Simulation summary

[r²SCAN] CmOCl (P4/nmm): total magnetic moment = 0.00 μB per formula unit
[r²SCAN+U] ZnCoCm2O6 (R-3): total magnetic moment = 0.00 μB per formula unit